DFT results

With r²SCAN+rVV10, we obtain for TiFeCs2S4 (Fddd) an electron band mass of 8.60 m_0.
Calculations on Bi2InBa (C2/c) with r²SCAN+rVV10 (remark: metallic, and in good metals electrons carry most of the heat) yield a Pugh's ductility index (B/G) of 2.42, a P-wave velocity V_P of 2.48 km s⁻¹, a v_t of 1.28 km s⁻¹, a mean sound speed of 1.43 km s⁻¹, a Debye temperature θ_D of 130 K and an amorphous limit of the lattice thermal conductivity of 0.26 W m-1 K-1.
Calculations on Mn on Cu's site in La2Cu2O2TeS (P4mm) with r²SCAN with HSE06 band edges yield a PL FWHM (300 K, hole capture, initial charge 0) of 0.31 eV.
Calculations on Ca7H12I2 (P-6) with r²SCAN shifted to the HSE06 gap yield an optical absorption edge at 1 μm⁻¹ (direct transitions only) of 4.59 eV, a computed absorption onset relative to the band gap of 0.40 eV, an optical absorption edge at 10 μm⁻¹ (direct transitions only) of 4.82 eV, a linear absorption coefficient (direct transitions, 589 nm) of 0.00 per μm and a limiting efficiency of a 0.5-micrometre-thick solar cell based on the direct absorption spectrum of 0.0 %.
Calculations on Cu3O2(PO4) (Cmc21) with r²SCAN yield an energy above the ground-state hull of 72 meV per atom, a cohesion energy of 4.46 eV/atom and a theoretical density of 4.58 g/cm^3.
With HSE, we obtain for MgNiMn3O8 (R-3m) a largest sphere-integrated Mn moment magnitude of 2.70 μ_B and a largest sphere-integrated Ni moment magnitude of 1.71 μ_B.
With r²SCAN, we obtain for Ni2SeS (Cmm2) (calculated at 300 K) (remark: metallic, and in good metals electrons carry most of the heat; the lattice part leaves out scattering by electrons, so may be too high) a lattice thermal conductivity (k_L) of 2.6 W m-1 K-1, a phonon thermal conductivity of the isotopically pure crystal of 2.6 W m-1 K-1, a lattice thermal conductivity including grain-boundary scattering (100 nm grains) of 1.8 W m-1 K-1, a lattice thermal diffusivity of 1.2 mm²/s, a constant-volume heat capacity of 2.18 MJ/(m³ K) and an anharmonic linewidth/frequency (heat-capacity-weighted, %) of 3.1.
Calculations on Zr2AgF11 (Ibam) with r²SCAN shifted to the HSE06 gap yield an optical absorption edge at 1 μm⁻¹ (direct transitions only) of 2.87 eV, a computed absorption onset relative to the band gap of 0.06 eV, an optical absorption edge at 10 μm⁻¹ (direct transitions only) of 4.00 eV, a linear absorption coefficient (direct transitions, 589 nm) of 0.00 per μm and a limiting efficiency of a 0.5-micrometre-thick solar cell based on the direct absorption spectrum of 5.2 %.
Calculations on beta-FeSO4 (calculated at 600 K) with r²SCAN+U yield a phonon frequency at which cumulative κ_lat reaches 50% of the total of 69 cm^-1 and a phonon frequency at which cumulative κ_lat reaches 90% of the total of 240 cm^-1.
With r²SCAN, we obtain for ScPd5Ag2 (I4/mmm) a color coordinate L* of 80, an a* value of 2, a CIELAB b* of -1 and a CIE 1976 a,b chroma of 3.
Calculations on RbZn(HSeO3)2Cl (P2/c) with r²SCAN yield a modulus of rigidity (G) of 12.8 GPa, a modulus of elasticity of 33.3 GPa, a transverse contraction ratio of 0.30, a theoretical density of 3.55 g/cm^3, a bulk modulus of 24.2 GPa and a universal anisotropy of 1.9.
Calculations on Sn4Sr4O11 (Pm) with HSE yield a computed E_gap of 0.6 eV.
Calculations on Nd3MnGaS7 (P63) with r²SCAN yield a phonon contribution to the Helmholtz free energy (T = 50 K) of 35 meV per atom, a phonon contribution to the Helmholtz free energy (T = 100 K) of 31 meV per atom, a phonon contribution to the Helmholtz free energy (T = 200 K) of 14 meV per atom, a phonon contribution to the Helmholtz free energy (T = 298 K) of -14 meV per atom, a phonon contribution to the Helmholtz free energy (T = 600 K) of -141 meV per atom and a phonon contribution to the Helmholtz free energy (T = 1000 K) of -369 meV per atom.
Calculations on KTbS2(10-14) contacted by Cu(110), fit 2 with r²SCAN+rVV10 with HSE06 band edges (remark: this method failed a lab check: a barrier's change between two metals on one substrate; 4f levels left out) yield an E_c − E_F at the interface of 0.721 eV and an E_F − E_v at the interface of 2.42 eV.
Calculations on Zn2PdMgLa (Imm2) with r²SCAN yield a 5d-projected local density of states at the Fermi level per eV per lanthanum atom of 1.14, a 4f-projected local density of states at the Fermi level per eV per lanthanum atom of 0.13, a 4d-projected local density of states at the Fermi level per eV per palladium atom of 0.15 and a 3d-projected local density of states at the Fermi level per eV per zinc atom of 0.008.
With r²SCAN+U, we obtain for Cu3ZnCo4O12 (Im-3) (remark: One compound that might be among its lowest competing phases, Cu5Co19O32 (structure by analogy, space group R3m, with 56 atoms in its primitive cell), went uncalculated, so the energy above the hull may be too low) an energy above the ground-state hull of 134 meV per atom.
Calculations on electrons in NbBr4 (C2/m) with r²SCAN + spin-orbit coupling (remark: The undoped crystal's own electrons and holes change the coefficient by 10 μV/K or more up to 10¹⁸ per cm³ at 900 K, and the second set's often at heavier doping and lower temperature too. Those values hang on the gap, and on giving electrons and holes the same relaxation time. r2SCAN usually makes a gap too narrow. HSE06 gives these bands a gap of 1.75 eV) yield a thermoelectric power at 300 K and a carrier density of 1e+18 cm⁻³ of -592 μV/K, a thermoelectric power at 300 K and a carrier density of 1e+19 cm⁻³ of -394 μV/K, a thermoelectric power at 300 K and a carrier density of 1e+20 cm⁻³ of -206 μV/K and a thermoelectric power at 300 K and a carrier density of 1e+21 cm⁻³ of -68 μV/K.
Calculations on YNiSO7H3 (Pnma) with r²SCAN+U and HSE06 yield a high-frequency dielectric constant of 2.87, an ionic contribution to the dielectric constant of 5.36, an optical index n of 1.69, a linear birefringence of 0.017, an optical reflectivity at photon energies below E_g of 0.066 and an α_el of 11.9 Å³ per formula unit.
With r²SCAN, we obtain for Ge3Si2C (P3m1) (-1% biaxial strain parallel to (10-10)) a c of 18.30 Å, a theoretical density of 4.413 g/cm^3, a nearest-neighbor distance averaged over all atoms of 2.177 Å, a shortest Ge–neighbor distance in the first coordination shell of 2.010 Å, a maximum distance from Ge to its first-shell neighbors of 2.434 Å and an out-of-plane strain ε_⊥ for the (10-10) orientation of 0.578 %.
Calculations on Hf2RhAu (P4/mmm) with r²SCAN yield a mean Bader effective charge Q_B of Hf of 1.60 e, a mean Bader effective charge Q_B of Rh of -1.68 e and a mean Bader effective charge Q_B of Au of -1.52 e.
With r²SCAN, we obtain for Cu2Sr (C2/m) a mean Bader effective charge Q_B of Sr of 1.29 e and a mean Bader effective charge Q_B of Cu of -0.64 e.
With r²SCAN, we obtain for FeCrMo (R-3m) a Mo 4d orbital occupancy per atom of 5.3, a mean energy of the filled molybdenum 4d states measured from the Fermi level of -2.49 eV, a Cr 3d orbital occupancy per atom of 5.1, a mean energy of the filled chromium 3d states measured from the Fermi level of -2.37 eV, a Fe 3d orbital occupancy per atom of 6.7 and a mean energy of the filled iron 3d states measured from the Fermi level of -2.83 eV.
With AMSET without the carriers' screening of phonons (r²SCAN's bands fitted to HSE06's, with spin-orbit coupling), we obtain for Cu2Sr5O8 (I4/mmm) a polar optical phonon (POP) fraction of intrinsic hole scattering at 600 K of 98 %, a ratio of the maximum p-type power factor along the best axis to the worst-axis power factor at the same carrier concentration (AMSET, 600 K) of 5.1, a peak thermoelectric power factor (PF) for holes along the most favorable axis calculated with AMSET at 600 K of 3.6 μW/(cm K²), an electrical conductivity σ computed with AMSET for 10¹⁹ cm⁻³ hole doping at 600 K of 3 S/cm and a hole mobility at p = 10¹⁹ cm⁻³ and 600 K (AMSET) of 2 cm² V⁻¹ s⁻¹.
Calculations on FeRh5Ga4 (P4/mmm) with BEEF-vdW yield a density of states within about 0.2 eV of the Fermi energy of 0.461 states/eV per atom, an electron spin polarization in an energy window around E_F of -44.37 % and a largest local magnetic moment (spin contribution) of 3.133 μ_B.
With r²SCAN+rVV10 and r²SCAN, we obtain for In3AsP2 (Cc) (remark: signs depend on the cell's orientation) a piezoelectric constant e31 of 0.00 C/m², a piezoelectric constant e32 of 0.00 C/m², a piezoelectric constant e33 of 0.00 C/m² and a piezoelectric constant e35 of 0.00 C/m².
With r²SCAN+U, we obtain for Y2MnO8As (I-4m2) a spacing between the uppermost valence band and the next one of like spin of 0.18 eV.
Calculations on Al3FeSc3Ge2 (P-62m) with r²SCAN yield a largest sphere-integrated spin magnetic moment of 1.56 μ_B.
Calculations on WLi2SiN4 (I-4) with r²SCAN + spin-orbit coupling yield a valence-band spin-splitting energy of 150 meV, a conduction-band spin splitting of 0.00 meV and a k-linear conduction-band spin-splitting coefficient of 0.10 eV Å.
Calculations on W2Na2O7 (Cmc2_1) with r²SCAN yield an electron polaron level depth (E_CBM − ε_pol) of 1.27 eV and a self-trapping energy of the electron polaron of 0.32 eV.
With r²SCAN+rVV10 shifted to the HSE06 gap, we obtain for ZrCl4 (P2/c) an optical absorption edge at 1 μm⁻¹ (direct transitions only) of 4.89 eV, a computed absorption onset relative to the band gap of 0.11 eV, an optical absorption edge at 10 μm⁻¹ (direct transitions only) of 5.05 eV, a linear absorption coefficient (direct transitions, 589 nm) of 0.00 per μm and a limiting efficiency of a 0.5-micrometre-thick solar cell based on the direct absorption spectrum of 0.0 %.
With r²SCAN, we obtain for Pb4Mg3S7 (R-3m) (under an applied pressure of 3 GPa) a computed E_gap of 0.0 eV.
Calculations on BaSeO4 (I41/a) with r²SCAN (remark: without LO-TO splitting) yield a top zone-centre optical mode of 872 cm^-1.